- gallium antimonide GaSb: PBEsol cell volume V (Z = 4) 228.8 Å³, volume per atom 28.60 Å³
- Ti-Zn-Al compound TiZn2Al5 in C2/m: r2SCAN cell volume V 253.4 Å³, number of formula units Z 2
- InGa32Al15O72 in P3: r2SCAN cell volume V 1121 Å³, number of atoms in the cell 120, volume per atom 9.340 Å³
- CsHS in R3m: PBEsol cell volume V (hexagonal axes) 265.4 Å³, number of formula units Z 3
- indium chromium chloride InCrCl6 in C2: r2SCAN+U+rVV10 cell volume V (Z = 2) 389.4 Å³
- strontium beryllium fluoride SrBe2F6 in C2: r2SCAN cell volume V 228.1 Å³, number of formula units Z 2, volume per atom 12.67 Å³
- In2GaAsSb2 in Imm2: PET-OMat-S (machine-learned potential) cell volume V 383.0 Å³, number of atoms in the cell 12, volume per atom 31.92 Å³
- ordered Al0.5In0.5N in R-3m: PBEsol cell volume V (hexagonal axes) 125.1 Å³, number of atoms in the cell 12, volume per atom 10.42 Å³
- copper technetium oxide CuTcO4 in Cmcm: r2SCAN+U+rVV10 cell volume V 309.6 Å³, number of formula units Z 4
- HfTa2Si9C12 in P31m: PBE cell volume V (Z = 1) 278.0 Å³, volume per atom 11.58 Å³
- Rb2MoBr6 in Fm-3m: PET-OMat-S (machine-learned potential) cell volume V 1261 Å³, number of formula units Z 4, volume per atom 35.03 Å³
- ordered TlCl0.4Br0.6 in C2/m: optB88-vdW cell volume V (20 atoms) 723.8 Å³
- Al-Sn-Cu compound AlSnCu in Ima2: WC cell volume V 208.3 Å³, number of atoms in the cell 12
- chromium titanium niobium nitride CrTiNbN3 in P3m1: PBEsol cell volume V (Z = 1) 56.52 Å³
- Ba3Bi2TeO9 in P-3: r2SCAN cell volume V 498.3 Å³, number of atoms in the cell 30
- holmium copper germanide HoCuGe in P63/mmc: r2SCAN cell volume V 112.0 Å³, number of formula units Z 2, volume per atom 18.67 Å³
- GeBiSb3Te7 in P3m1: LDA cell volume V (12 atoms) 368.3 Å³
- thorium molybdenum oxide ThMo2O8 in P4/nnc: r2SCAN cell volume V 400.2 Å³, number of atoms in the cell 22, volume per atom 18.19 Å³
- Sc6Bi2P in P-62m: PBEsol cell volume V 195.5 Å³, number of formula units Z 1, volume per atom 21.73 Å³
- W-Al compound WAl in P-6m2: r2SCAN cell volume V (2 atoms) 30.84 Å³, volume per atom 15.42 Å³
- Al7GaP2As6 in Pmm2: PBEsol cell volume V (16 atoms) 356.0 Å³, volume per atom 22.25 Å³
- CsHgInF6 in Imma: r2SCAN cell volume V 696.6 Å³, number of atoms in the cell 36
- BeNH in P4/nmm: r2SCAN+rVV10 cell volume V (Z = 2) 42.42 Å³
- Ta-Pt compound TaPt in Pm-3m: MACE-MPA-0 (machine-learned potential) cell volume V (2 atoms) 34.15 Å³